{"compound": "Pt2LiSb", "space_group": "Fm-3m", "method": "r2SCAN", "signed spin polarisation of the current (majority +, minority −) [%]": 0.0, "smallest principal plasma frequency [eV]": 6.47, "maximum directional plasma frequency ωp,max [eV]": 6.47, "ρ0λ [10⁻¹⁶ Ω m²]": 9.1, "ρλ along the best axis [10⁻¹⁶ Ω m²]": 9.1, "(ρλ)_max (worst axis) [10⁻¹⁶ Ω m²]": 9.1}
{"compound": "CaPt2O4", "space_group": "P42/mmc", "method": "r2SCAN", "signed spin polarisation of the current (majority +, minority −) [%]": -8, "smallest principal plasma frequency [eV]": 2.39, "maximum directional plasma frequency ωp,max [eV]": 3.13, "ρ0λ [10⁻¹⁶ Ω m²]": 18.8, "ρλ along the best axis [10⁻¹⁶ Ω m²]": 18.2, "(ρλ)_max (worst axis) [10⁻¹⁶ Ω m²]": 19.1}
{"compound": "Rh3InPb2", "space_group": "P-6m2", "method": "PBEsol", "signed spin polarisation of the current (majority +, minority −) [%]": 0.0, "range of the plasma energy ħω_p over all directions (highest minus lowest) [eV]": 4.16}
{"compound": "ThCr2Si2-type Ni2BaAs2", "method": "r2SCAN", "signed spin polarisation of the current (majority +, minority −) [%]": 0.0}
{"compound": "RuYSi", "space_group": "Pnma", "method": "PBEsol", "signed spin polarisation of the current (majority +, minority −) [%]": 0.0}
{"compound": "CrNbSi", "space_group": "P-62m", "method": "r2SCAN", "signed spin polarisation of the current (majority +, minority −) [%]": -16, "smallest principal plasma frequency [eV]": 1.81, "maximum directional plasma frequency ωp,max [eV]": 2.24, "ρ0λ [10⁻¹⁶ Ω m²]": 30.9, "ρλ along the best axis [10⁻¹⁶ Ω m²]": 24.9, "(ρλ)_max (worst axis) [10⁻¹⁶ Ω m²]": 35.2}
{"compound": "Ru2Y3Te2", "space_group": "R-3m", "method": "r2SCAN", "signed spin polarisation of the current (majority +, minority −) [%]": -7, "smallest principal plasma frequency [eV]": 2.00, "maximum directional plasma frequency ωp,max [eV]": 3.07, "ρ0λ [10⁻¹⁶ Ω m²]": 25.4, "ρλ along the best axis [10⁻¹⁶ Ω m²]": 20.4, "(ρλ)_max (worst axis) [10⁻¹⁶ Ω m²]": 49.5}
{"compound": "Rh2MgBaH4", "space_group": "P4/mmm", "method": "r2SCAN+rVV10", "signed spin polarisation of the current (majority +, minority −) [%]": 0.0, "rms Fermi velocity [10⁵ m/s]": 8.06, "smallest principal plasma frequency [eV]": 3.65, "ρ0λ [10⁻¹⁶ Ω m²]": 13.2, "ρλ along the best axis [10⁻¹⁶ Ω m²]": 10.8, "(ρλ)_max (worst axis) [10⁻¹⁶ Ω m²]": 23.4}
{"compound": "Y2Lu3Ge3", "space_group": "Amm2", "method": "r2SCAN", "signed spin polarisation of the current (majority +, minority −) [%]": 0.0, "smallest principal plasma frequency [eV]": 1.75, "maximum directional plasma frequency ωp,max [eV]": 2.08, "ρ0λ [10⁻¹⁶ Ω m²]": 39.9, "ρλ along the best axis [10⁻¹⁶ Ω m²]": 30.6, "(ρλ)_max (worst axis) [10⁻¹⁶ Ω m²]": 50.1}
{"compound": "ordered Zr0.5Ti0.5NiP", "space_group": "P2_1/m", "method": "r2SCAN", "signed spin polarisation of the current (majority +, minority −) [%]": 0.0, "smallest principal plasma frequency [eV]": 1.79, "maximum directional plasma frequency ωp,max [eV]": 2.58, "ρ0λ [10⁻¹⁶ Ω m²]": 23.4, "ρλ along the best axis [10⁻¹⁶ Ω m²]": 17.4, "(ρλ)_max (worst axis) [10⁻¹⁶ Ω m²]": 34.9}
{"compound": "LaHCl", "space_group": "P4/nmm", "method": "r2SCAN", "signed spin polarisation of the current (majority +, minority −) [%]": 0.0, "smallest principal plasma frequency [eV]": 0.61, "maximum directional plasma frequency ωp,max [eV]": 2.54, "ρ0λ [10⁻¹⁶ Ω m²]": 36.0, "ρλ along the best axis [10⁻¹⁶ Ω m²]": 25.3, "(ρλ)_max (worst axis) [10⁻¹⁶ Ω m²]": 243.1}
{"compound": "Pb8PtCs6", "space_group": "R-3", "method": "r2SCAN+rVV10", "signed spin polarisation of the current (majority +, minority −) [%]": 0.0, "rms Fermi velocity [10⁵ m/s]": 2.69, "smallest principal plasma frequency [eV]": 0.55, "ρ0λ [10⁻¹⁶ Ω m²]": 50.2, "ρλ along the best axis [10⁻¹⁶ Ω m²]": 18.4, "(ρλ)_max (worst axis) [10⁻¹⁶ Ω m²]": 370.5}
{"compound": "Ta2Te", "space_group": "P4/mmm", "method": "r2SCAN+D4", "signed spin polarisation of the current (majority +, minority −) [%]": 0.0, "rms Fermi velocity [10⁵ m/s]": 4.48, "smallest principal plasma frequency [eV]": 0.80, "maximum directional plasma frequency ωp,max [eV]": 4.09, "ρ0λ [10⁻¹⁶ Ω m²]": 21.4, "ρλ along the best axis [10⁻¹⁶ Ω m²]": 14.7}
{"compound": "Mg2Rh", "space_group": "I4/mmm", "method": "r2SCAN+rVV10", "signed spin polarisation of the current (majority +, minority −) [%]": 0.0, "rms Fermi velocity [10⁵ m/s]": 8.20, "smallest principal plasma frequency [eV]": 5.09, "ρ0λ [10⁻¹⁶ Ω m²]": 13.1, "ρλ along the best axis [10⁻¹⁶ Ω m²]": 10.5, "(ρλ)_max (worst axis) [10⁻¹⁶ Ω m²]": 15.0}
{"compound": "Ti3P", "space_group": "I-4", "method": "r2SCAN", "signed spin polarisation of the current (majority +, minority −) [%]": 0.0, "smallest principal plasma frequency [eV]": 1.30, "maximum directional plasma frequency ωp,max [eV]": 1.68, "ρ0λ [10⁻¹⁶ Ω m²]": 35.8, "ρλ along the best axis [10⁻¹⁶ Ω m²]": 27.1, "(ρλ)_max (worst axis) [10⁻¹⁶ Ω m²]": 42.7}
{"compound": "Ti2Zr8Sb7", "space_group": "P-31m", "method": "r2SCAN", "signed spin polarisation of the current (majority +, minority −) [%]": 0.0, "smallest principal plasma frequency [eV]": 2.02, "maximum directional plasma frequency ωp,max [eV]": 2.15, "ρ0λ [10⁻¹⁶ Ω m²]": 29.9, "ρλ along the best axis [10⁻¹⁶ Ω m²]": 29.7, "(ρλ)_max (worst axis) [10⁻¹⁶ Ω m²]": 30.2}
{"compound": "Bi8Pt5I3", "space_group": "C2/m", "method": "r2SCAN+rVV10", "signed spin polarisation of the current (majority +, minority −) [%]": 0.0, "rms Fermi velocity [10⁵ m/s]": 4.70, "smallest principal plasma frequency [eV]": 1.21, "ρ0λ [10⁻¹⁶ Ω m²]": 50.1, "ρλ along the best axis [10⁻¹⁶ Ω m²]": 25.5, "(ρλ)_max (worst axis) [10⁻¹⁶ Ω m²]": 143.3}